DFT results

PBEsol+DMFT run on Fe5NiAl6 [Cmmm] finished: Sommerfeld coefficient = 59.63 mJ/(mol K²)
r2SCAN+rVV10 run on AuIn5Se8 [F-43m] finished: phonon entropy S_ph(50 K) = 108 J/(mol K), phonon entropy S_ph(100 K) = 252 J/(mol K), phonon entropy S_ph(200 K) = 458 J/(mol K), phonon entropy S_ph(298 K) = 589 J/(mol K), phonon entropy S_ph(600 K) = 829 J/(mol K), phonon entropy S_ph(1000 K) = 1007 J/(mol K)
PBEsol+DMFT run on CoB [Cmcm] finished: Sommerfeld coefficient = 1.972 mJ/(mol K²); vs lab value: CoB (Pnma): Sommerfeld coefficient 0.66 mJ/(mol K²)
r2SCAN+rVV10 run on non-crystalline Si0.6Zn0.4Ox (remark: a learned potential made the glass) finished: vibrational entropy (300 K) = 2.08 k_B per atom, zero-point energy per atom = 90.0 meV atom⁻¹
DFT-r2SCAN run on AgPdNpO6 [C2/c] finished: energy above the convex hull = 69 meV atom⁻¹, atomization energy per atom = 4.61 eV/atom, Fermi-level density of states = 0.23 per eV per atom, bare electronic specific heat coefficient γ = 4.86 mJ/(mol K²), theoretical density = 7.72 g/cm^3, ΔH_f (incl. SOC) = -1.496 eV/atom
DFT-r2SCAN run on VMo8 [I4/mmm] finished: energy above the convex hull = 5 meV atom⁻¹, atomization energy per atom = 5.57 eV/atom, Fermi-level density of states = 0.46 per eV per atom, bare electronic specific heat coefficient γ = 9.63 mJ/(mol K²), theoretical density = 9.82 g/cm^3
DFT-r2SCAN run on AgCuAl2Se4 [I-42m] finished: phonon entropy S_ph(50 K) = 44.0 J/(mol K), phonon entropy S_ph(100 K) = 109.6 J/(mol K), phonon entropy S_ph(200 K) = 212.8 J/(mol K), phonon entropy S_ph(298 K) = 283.2 J/(mol K), phonon entropy S_ph(600 K) = 417.6 J/(mol K), phonon entropy S_ph(1000 K) = 517.6 J/(mol K)
r2SCAN, harmonic run on Mn2Pd3CuIn2 [R3m] finished: band-edge frequency ratio f_upper/f_lower of the first phononic bandgap calculated with r2SCAN (1 if no gap exists) = 1, vibrational zero-point energy at the r²SCAN level = 24.3 meV atom⁻¹, r2SCAN vibrational entropy at 298 K = 312.8 J/(mol K)
DFT-r2SCAN run on ZrPtCuZn [F-43m] finished: energy above the convex hull = 96 meV atom⁻¹, atomization energy per atom = 4.78 eV/atom, Fermi-level density of states = 0.59 per eV per atom, bare electronic specific heat coefficient γ = 5.60 mJ/(mol K²), theoretical density = 10.95 g/cm^3, ΔH_f (incl. SOC) = -0.587 eV/atom
DFT-r2SCAN run on Ca3Cu2Au4 [C2/m] finished: energy above the convex hull = 45 meV atom⁻¹, atomization energy per atom = 3.68 eV/atom, Fermi-level density of states = 0.33 per eV per atom, bare electronic specific heat coefficient γ = 7.11 mJ/(mol K²), theoretical density = 9.01 g/cm^3, ΔH_f (incl. SOC) = -0.600 eV/atom
r2SCAN+rVV10 run on Cs6InAs3 [P2_1/m] finished: C_v(50 K) = 172 J/(mol K), C_v(100 K) = 222 J/(mol K), C_v(200 K) = 241 J/(mol K), C_v(298 K) = 246 J/(mol K), C_v(600 K) = 249 J/(mol K), C_v(1000 K) = 249 J/(mol K)
DFT-r2SCAN run on CrNi5 [P-62m] finished: energy above the convex hull = 63 meV atom⁻¹, atomization energy per atom = 4.40 eV/atom, Fermi-level density of states = 0.86 per eV per atom, bare electronic specific heat coefficient γ = 12.24 mJ/(mol K²), theoretical density = 8.77 g/cm^3
r2SCAN+rVV10 run on CsNpRuS3 [P21/m] finished: energy above the convex hull = 125 meV atom⁻¹, atomization energy per atom = 4.95 eV/atom, Fermi-level density of states = 0.22 per eV per atom, bare electronic specific heat coefficient γ = 3.12 mJ/(mol K²), theoretical density = 5.66 g/cm^3, ΔH_f (incl. SOC) = -1.329 eV/atom
DFT-PBEsol run on Pb3S2Se [P-3m1] finished: S at 298.15 K = 278.94 J/(mol K)
DFT-r2SCAN run on Ta2MoCr [P4/mmm] finished: energy above the convex hull = 85 meV atom⁻¹, atomization energy per atom = 6.29 eV/atom, Fermi-level density of states = 0.87 per eV per atom, bare electronic specific heat coefficient γ = 8.20 mJ/(mol K²), theoretical density = 13.41 g/cm^3, ΔH_f (incl. SOC) = -0.044 eV/atom
DFT-r2SCAN run on Zr2TiZn2 [Cmmm] finished: energy above the convex hull = 80 meV atom⁻¹, atomization energy per atom = 3.98 eV/atom, Fermi-level density of states = 0.94 per eV per atom, bare electronic specific heat coefficient γ = 11.05 mJ/(mol K²), theoretical density = 6.37 g/cm^3
DFT-r2SCAN run on Yb3Rh3Ga8 [Immm] finished: energy above the convex hull = 42 meV atom⁻¹, atomization energy per atom = 3.92 eV/atom, Fermi-level density of states = 0.71 per eV per atom, bare electronic specific heat coefficient γ = 23.5 mJ/(mol K²), theoretical density = 9.25 g/cm^3, ΔH_f (incl. SOC) = -0.710 eV/atom
PET-OMAD-S (machine-learned potential) run on NiAl3 [Pmmm] finished: lowest zone-centre optic mode frequency (negative when imaginary) = 156.8 1/cm, coefficient of linear expansion at 300 K averaged over the three principal axes = 20.32 10⁻⁶/K, Grüneisen γ(300 K) = 2.622, Cp (300 K) = 93.76 J/(mol K), S at 298.15 K = 107.08 J/(mol K); vs lab value: NiAl3 (orthorhombic, Pnma): standard entropy 26.45 cal/(mol K) (298 K)
PBEsol+DMFT run on NbGa [P21/m] finished: Sommerfeld coefficient = 1.280 mJ/(mol K²)
PBEsol+DMFT run on Mg5TiAl2 [C222] finished: Sommerfeld coefficient = 20.960 mJ/(mol K²)
DFT-r2SCAN run on MnCo [P-6m2] finished: lowest zone-centre optic mode frequency (negative when imaginary) = 213.5 1/cm, coefficient of linear expansion at 300 K averaged over the three principal axes = 8.101 10⁻⁶/K, CTE perpendicular to c at 300 K = 6.359 10⁻⁶/K, CTE ∥ c at 300 K = 11.58 10⁻⁶/K, Grüneisen γ(300 K) = 1.928, Cp (300 K) = 47.06 J/(mol K)
DFT-r2SCAN run on Y2Ru2O7 [Fd-3m] finished: C_v(50 K) = 25 J/(mol K), C_v(100 K) = 80 J/(mol K), C_v(200 K) = 166 J/(mol K), C_v(298 K) = 211 J/(mol K), C_v(600 K) = 255 J/(mol K), C_v(1000 K) = 267 J/(mol K)
r2SCAN+rVV10 run on La4IrPS2 [P2/m] finished: energy above the convex hull = 68 meV atom⁻¹, atomization energy per atom = 6.12 eV/atom, Fermi-level density of states = 0.75 per eV per atom, bare electronic specific heat coefficient γ = 14.16 mJ/(mol K²), theoretical density = 6.61 g/cm^3, ΔH_f (incl. SOC) = -1.832 eV/atom
DFT-r2SCAN run on Hf3Cu2Al7 [R-3m] finished: energy above the convex hull = 55 meV atom⁻¹, atomization energy per atom = 4.74 eV/atom, Fermi-level density of states = 0.39 per eV per atom, bare electronic specific heat coefficient γ = 10.9 mJ/(mol K²), theoretical density = 7.34 g/cm^3, ΔH_f (incl. SOC) = -0.400 eV/atom
DFT-r2SCAN run on PdPt5Ag2 [I4/mmm] finished: energy above the convex hull = 52 meV atom⁻¹, atomization energy per atom = 4.78 eV/atom, Fermi-level density of states = 1.13 per eV per atom, bare electronic specific heat coefficient γ = 21.36 mJ/(mol K²), theoretical density = 17.18 g/cm^3, ΔH_f (incl. SOC) = 0.005 eV/atom
PBEsol+DMFT run on MgNi2Ga [P4/mmm] finished: Sommerfeld coefficient = 7.788 mJ/(mol K²)
DFT-r2SCAN run on Sr2YbReO6 [Fm-3m] finished: energy above the convex hull = 42 meV atom⁻¹, atomization energy per atom = 5.81 eV/atom, Fermi-level density of states = 0.51 per eV per atom, bare electronic specific heat coefficient γ = 12.1 mJ/(mol K²), theoretical density = 7.56 g/cm^3
DFT-r2SCAN run on Sr6Ca2La [P-1] finished: energy above the convex hull = 37 meV atom⁻¹, atomization energy per atom = 2.07 eV/atom, Fermi-level density of states = 0.80 per eV per atom, bare electronic specific heat coefficient γ = 16.92 mJ/(mol K²), theoretical density = 2.70 g/cm^3
DFT-r2SCAN run on a-Co–W–B (62 at.% Co, 5 at.% W and 33 at.% B) (remark: a learned potential made the glass) finished: vibrational entropy (300 K) = 2.66 k_B per atom, zero-point energy per atom = 57.8 meV atom⁻¹
DFT-r2SCAN run on NiAsTe [Pmn2_1] finished: energy above the convex hull = 57 meV atom⁻¹, atomization energy per atom = 3.46 eV/atom, Fermi-level density of states = 0.56 per eV per atom, bare electronic specific heat coefficient γ = 3.96 mJ/(mol K²), theoretical density = 7.44 g/cm^3, ΔH_f (incl. SOC) = -0.191 eV/atom
PBEsol+DMFT run on NbNiSi [P4/nmm] finished: Sommerfeld coefficient = 7.221 mJ/(mol K²)
DFT-r2SCAN run on HfAu3Al [Pm-3m] finished: energy above the convex hull = 61 meV atom⁻¹, atomization energy per atom = 4.51 eV/atom, Fermi-level density of states = 0.45 per eV per atom, bare electronic specific heat coefficient γ = 5.30 mJ/(mol K²), theoretical density = 14.78 g/cm^3, ΔH_f (incl. SOC) = -0.490 eV/atom